Calculated properties

- SrAgGa3 (I4mm, no. 107): r2SCAN volume per atom 21.3 Å³ per atom
- Ta5Cr4Rh (P4/mmm, no. 123): r2SCAN magnetization 0.13 T, spin polarisation at the Fermi level -45 %